DFT results

Ti2V4Ga3N3 (C2/c) | r²SCAN | unit cell volume: 581.8 Å³ | number of atoms in the cell: 48
monoclinic Pd2TeSe3 (#4) | PBE | unit cell volume: 310.4 Å³ | number of formula units Z: 2
cubic NbN (#225) | PBEsol | unit cell volume: 84.84 Å³ | number of atoms in the cell: 8
orthorhombic C11H21AuCl4N2 (#36) | r2SCAN+rVV10 | unit cell volume (156 atoms): 1640 Å³ | volume per atom: 10.51 Å³
tetragonal K2Cu2TiS4 (#132) | r²SCAN | unit cell volume (18 atoms): 393.7 Å³ | volume per atom: 21.87 Å³
trigonal Mg2Ir3Sb (#164) | SevenNet-0 (machine-learned potential) | unit cell volume: 96.10 Å³ | number of formula units Z: 1
beta-NaFeO2-type LiGaS2 | LDA | unit cell volume (Z = 4): 304.3 Å³
TiAg5 (P4/mmm) | vdW-DF2 | unit cell volume: 117.3 Å³ | number of formula units Z: 1